crystal; space group; theory; result
Sc₃O₂N; Immm; r2SCAN; "Allen–Dynes logarithmic average frequency 39.6 meV; intrinsic London penetration depth calculated with r²SCAN 39 nm; coherence length ξ of the defect-free superconductor calculated with the r2SCAN functional 603 nm; superconducting gap variation over the Fermi surface (r2SCAN) 53 %; electron–phonon coupling constant times mean square phonon energy in r2SCAN 787 meV²"
Ba₃SrCl₄F₄; P4mm; r2SCAN; "ΔE_hull 9 meV per atom; crystal binding energy relative to isolated atoms 5.00 eV per atom; D_calc 4.41 g/cm^3"